Rb3Pb2NiF9 (No. 164) by r2SCAN+U => energy above the hull (EAH) 42 meV atom⁻¹, mass density 5.37 g/cm³, formation energy per atom including spin-orbit coupling -2.609 eV atom⁻¹
CsRbSnS3 (C2/m) by r2SCAN+rVV10 => energy above the hull (EAH) 0.0 meV atom⁻¹, crystal binding energy relative to isolated atoms 3.53 eV atom⁻¹, mass density 3.55 g/cm³, formation energy per atom including spin-orbit coupling -1.141 eV atom⁻¹
RbCuThS3 (No. 63) by r2SCAN+rVV10 => energy above the hull (EAH) 0.0 meV atom⁻¹, crystal binding energy relative to isolated atoms 5.12 eV atom⁻¹, mass density 5.14 g/cm³, formation energy per atom including spin-orbit coupling -1.692 eV atom⁻¹
Sr3CdIrO6 (No. 167) by DFT (r2SCAN) => energy above the hull (EAH) 0.0 meV atom⁻¹, crystal binding energy relative to isolated atoms 5.00 eV atom⁻¹, mass density 7.04 g/cm³, formation energy per atom including spin-orbit coupling -2.228 eV atom⁻¹